## CaC2-type barium peroxide, (110)-oriented surface, top layer BaO2, then BaO2, from the bulk band edges
r2SCAN results
E_vac − E_VBM: 3.54 eV

## tetragonal BaSi2As2 (P42mc, #105)
r2SCAN results
constant-volume temperature coefficient of the bandgap at room temperature: -0.12 meV/K
explicit (electron-phonon) part of the zero-point shift of Eg: -40 meV
electron-phonon renormalization of the band gap at room temperature (fixed lattice): -60 meV

## 1T-titanium disulfide, Ca atom occupying a Ti lattice site, 1 in 9
rVV10 results
substitution energy: 1.59 eV

## rhombohedral V3N2 (vanadium nitride) (R-3c, #167)
r2SCAN results
product of resistivity and electron mean free path along the least favourable axis: 11.5 ×10⁻¹⁶ Ω m²

## PuHfH4 (P4/mmm)
r2SCAN results
formation energy from the elements: -0.56 eV atom⁻¹

## P63/mmc Sr(10-11) on P-4m2 Si3Ge(210) [diamond structure (310)]
r2SCAN+rVV10 results
remark: this method failed a lab check: work of separation
work of interfacial separation: 2.16 J/m2

## NaIn2NpCl6 (C2/m)
r2SCAN+rVV10 results
average electron effective mass: 1.80 mₑ

## cubic indium antimonide (110) deposited on tetragonal Sr3Ti2O7 (001)
r2SCAN+rVV10 with HSE06 band edges results
VBO (InSb − Sr3Ti2O7): 1.99 eV
CBO (InSb − Sr3Ti2O7): -1.38 eV

## tetragonal intermetallic ScZrAu2 (P4/mmm, #123)
r2SCAN results
magnitude of CQ(Zr): 5.35 MHz
highest NQR transition frequency for Zr: 1.61 MHz

## orthorhombic calcium zirconate (Pnma, #62), Ca monovacancy, in the growth that favours it most
r2SCAN with HSE06 band edges results
remark: further charges may be stable
formation energy in the +4 charge state with the Fermi level at the valence band maximum: 0.57 eV
formation energy in the +3 charge state with the Fermi level at the valence band maximum: 0.58 eV
formation energy in the +2 charge state with the Fermi level at the valence band maximum: 1.36 eV
formation energy in the +1 charge state with the Fermi level at the valence band maximum: 2.82 eV
formation energy in the 0 charge state with the Fermi level at the valence band maximum: 4.01 eV
formation energy in the -2 charge state with the Fermi level at the valence band maximum: 6.23 eV

## orthorhombic Zr4N (zirconium nitride) (Cmce, #64)
the RPA on formation and cohesion (on r2SCAN's orbitals) results
remark: from hcp Zr
formation energy from exact exchange plus RPA correlation (EXX+RPA): -0.78 eV atom⁻¹

## La3CoAlS7 (P63)
r2SCAN results
E_hull: 7 meV/atom
cohesive energy per atom: 5.34 eV atom⁻¹
ρ_calc: 4.41 g/cm^3